Computed values

CsNpI6 [R-3m]
functional: r2SCAN+U
E above hull: 113 meV atom⁻¹
N(EF): 0.43 per eV per atom
bare electronic specific heat coefficient γ: 8.16 mJ/(mol K²)
density: 4.81 g/cm³
total DOS at the Fermi energy calculated with SOC: 0.59 per eV per atom

CaRhCoP2 [I-4m2], pressure: 12 GPa
functional: PBEsol+DMFT
Sommerfeld coefficient γ: 9.035 mJ/(mol K²)

BaSrRu2O6 [P63/mmc], pressure: 4 GPa
functional: PBEsol+DMFT
Sommerfeld coefficient γ: 36.47 mJ/(mol K²)

CoNi2Pd [P4/mmm]
functional: DFT-r2SCAN
E above hull: 51 meV atom⁻¹
crystal binding energy relative to isolated atoms: 4.50 eV atom⁻¹
N(EF): 0.89 per eV per atom
bare electronic specific heat coefficient γ: 8.36 mJ/(mol K²)
density: 9.98 g/cm³

Y3Pd3InAl2 [Amm2]
functional: DFT-r2SCAN
E above hull: 12 meV atom⁻¹
crystal binding energy relative to isolated atoms: 4.70 eV atom⁻¹
N(EF): 0.66 per eV per atom
bare electronic specific heat coefficient γ: 14.04 mJ/(mol K²)
density: 6.78 g/cm³

CuAu2In [P4/mmm]
functional: DFT-PBEsol
lowest optical phonon frequency at Γ (imaginary shown as negative): 55.62 1/cm
mean linear thermal expansivity at 300 K: 21.51 10⁻⁶/K
mean Gruneisen parameter ⟨γ⟩ (300 K): 3.559
isobaric heat capacity Cp at T = 300 K: 105.40 J/(mol K)
entropy at 298.15 K: 193.96 J/(mol K)

Al2SbBi [P-4m2]
functional: PET-OMAD-S (machine-learned potential)
lowest optical phonon frequency at Γ (imaginary shown as negative): 56.75 1/cm
mean linear thermal expansivity at 300 K: 5.358 10⁻⁶/K
mean Gruneisen parameter ⟨γ⟩ (300 K): 0.596
isobaric heat capacity Cp at T = 300 K: 92.36 J/(mol K)
entropy at 298.15 K: 143.88 J/(mol K)

Y4RuIr2 [R-3m]
functional: PBEsol+DMFT
Sommerfeld coefficient γ: 8.407 mJ/(mol K²)

Ca3Zn2P4 [C2/m]
functional: DFT-r2SCAN
vibrational entropy S_vib at T = 50 K: 18.0 J/(mol K)
vibrational entropy S_vib at T = 100 K: 76.5 J/(mol K)
vibrational entropy S_vib at T = 200 K: 187.2 J/(mol K)
vibrational entropy S_vib at T = 298 K: 266.4 J/(mol K)
vibrational entropy S_vib at T = 600 K: 415.8 J/(mol K)
vibrational entropy S_vib at T = 1000 K: 529.2 J/(mol K)

Ti4TaC5 [I4/m]
functional: r2SCAN, harmonic, at constant volume
harmonic heat capacity CV at 298 K (r2SCAN): 172 J/(mol K)

amorphous (Lu2O3)0.227(HfO2)0.417(TiO2)0.356
functional: r2SCAN+rVV10
remark: a learned potential made the glass
vibrational entropy (300 K): 2.49 k_B per atom
zero-point energy: 66.7 meV atom⁻¹

Mn2Sb3Te [Pm]
functional: DFT-r2SCAN
E above hull: 105 meV atom⁻¹
crystal binding energy relative to isolated atoms: 2.90 eV atom⁻¹
N(EF): 0.39 per eV per atom
bare electronic specific heat coefficient γ: 5.52 mJ/(mol K²)
density: 6.56 g/cm³
formation enthalpy with spin-orbit coupling: -0.175 eV atom⁻¹

Mg17PdGa11 [Cm]
functional: DFT-r2SCAN
E above hull: 45 meV atom⁻¹
crystal binding energy relative to isolated atoms: 2.38 eV atom⁻¹
N(EF): 0.35 per eV per atom
bare electronic specific heat coefficient γ: 24.4 mJ/(mol K²)
density: 3.89 g/cm³

IrNi5 [Amm2]
functional: PBEsol+DMFT
Sommerfeld coefficient γ: 60.72 mJ/(mol K²)

rhombohedral perovskite LaCuO3, biaxially strained by -1% in the (10-10) plane
functional: PBEsol+DMFT
Sommerfeld coefficient γ: 3.595 mJ/(mol K²)

Co4Si [I4/m]
functional: PBEsol+DMFT
Sommerfeld coefficient γ: 35.455 mJ/(mol K²)

InGeSe [R-3m]
functional: r2SCAN+rVV10
Cv (T = 50 K): 27.3 J/(mol K)
Cv (T = 100 K): 50.4 J/(mol K)
Cv (T = 200 K): 66.6 J/(mol K)
Cv (T = 298 K): 70.8 J/(mol K)
Cv (T = 600 K): 73.8 J/(mol K)
Cv (T = 1000 K): 74.4 J/(mol K)

hexagonal Mn3Sn [P63/mmc]
functional: DFT-r2SCAN
vibrational entropy S_vib at T = 50 K: 11.6 J/(mol K)
vibrational entropy S_vib at T = 100 K: 45.2 J/(mol K)
vibrational entropy S_vib at T = 200 K: 100.8 J/(mol K)
vibrational entropy S_vib at T = 298 K: 138.0 J/(mol K)
vibrational entropy S_vib at T = 600 K: 206.0 J/(mol K)
vibrational entropy S_vib at T = 1000 K: 256.4 J/(mol K)

CaY5Al3 [P63/mcm]
functional: DFT-r2SCAN
E above hull: 21 meV atom⁻¹
crystal binding energy relative to isolated atoms: 4.03 eV atom⁻¹
N(EF): 0.69 per eV per atom
bare electronic specific heat coefficient γ: 14.67 mJ/(mol K²)
density: 3.88 g/cm³

MgY2In [Fm-3m]
functional: DFT-r2SCAN
lowest optical phonon frequency at Γ (imaginary shown as negative): 127.1 1/cm
mean linear thermal expansivity at 300 K: 12.19 10⁻⁶/K
mean Gruneisen parameter ⟨γ⟩ (300 K): 1.331
isobaric heat capacity Cp at T = 300 K: 99.04 J/(mol K)
entropy at 298.15 K: 157.20 J/(mol K)

CrPd6Au5 [Immm]
functional: DFT-r2SCAN
E above hull: 9 meV atom⁻¹
crystal binding energy relative to isolated atoms: 3.90 eV atom⁻¹
N(EF): 0.68 per eV per atom
bare electronic specific heat coefficient γ: 19.3 mJ/(mol K²)
density: 14.55 g/cm³
formation enthalpy with spin-orbit coupling: -0.137 eV atom⁻¹

MgNiRh4Ga2 [P4/mmm]
functional: DFT-r2SCAN
E above hull: 6 meV atom⁻¹
crystal binding energy relative to isolated atoms: 4.80 eV atom⁻¹
N(EF): 0.27 per eV per atom
bare electronic specific heat coefficient γ: 5.20 mJ/(mol K²)
density: 9.81 g/cm³

La2InGaTe5 [Cmc21]
functional: r2SCAN+rVV10
E above hull: 90 meV atom⁻¹
crystal binding energy relative to isolated atoms: 4.11 eV atom⁻¹
N(EF): 0.13 per eV per atom
bare electronic specific heat coefficient γ: 2.88 mJ/(mol K²)
density: 6.39 g/cm³
formation enthalpy with spin-orbit coupling: -1.140 eV atom⁻¹

IrCo [Pnma]
functional: PBEsol+DMFT
Sommerfeld coefficient γ: 10.694 mJ/(mol K²)